r²SCAN gives orthorhombic CaTi$_2$O$_5$ (space group Cmcm) an electron effective mass for density of states calculations of 2.6 mₑ, an effective DOS N$_c$ (T = 300 K) of 1.1e+20 cm^-3, an energy separation to the next conduction band of 0.40 eV, an effective hole mass of 2.1 mₑ, a hole density-of-states effective mass of 2.6 mₑ and an effective density of states in the valence band at 300 K of 1.1e+20 cm^-3.
r2SCAN+rVV10 gives hexagonal Si$_3$N$_4$ (10$\bar{1}$0) deposited on orthorhombic CaH$_2$ (011) an interface separation energy of 1.97 J m⁻², a minimum interfacial distance of 1.54 angstrom and a dipole potential step across the interface of 2.49 eV.